NiPd12Au6 (R-3)
functional: r2SCAN meta-GGA
density of states at the Fermi level with spin-orbit coupling: 0.79 per eV per atom

Sc2Mn4Si3C3 (C2/c)
functional: r2SCAN meta-GGA
Sc 3d electron count per atom (filled states): 2.0
E_F-referenced center of mass of the occupied Sc 3d partial DOS: -3.07 eV
Mn 3d electron count per atom (filled states): 5.8
E_F-referenced center of mass of the occupied Mn 3d partial DOS: -2.87 eV
Si 3p electron count per atom (filled states): 3.0
C 2p electron count per atom (filled states): 3.4

ScCu4Al (F-43m)
functional: HSE12s
frequency of the lowest Γ-point optical mode (negative values denote imaginary frequencies): 86.67 cm-1

KAgHfCl6 (P-31c)
functional: r²SCAN+rVV10
V_zz(K): -0.047 ×10²¹ V/m²
EFG asymmetry (K): 0.00
size of the K NMR quadrupolar coupling C_Q: 0.069 MHz
position of the highest-frequency peak in the potassium NQR spectrum: 0.034 MHz
V_zz(Ag): 1.66 ×10²¹ V/m²
EFG asymmetry (Ag): 0.00